CuV<sub>2</sub>O<sub>6</sub> (copper metavanadate) [P-1] by derived from Berry phases for the Born charges (r2SCAN+U) => largest principal value of Z*(V) 6.07 e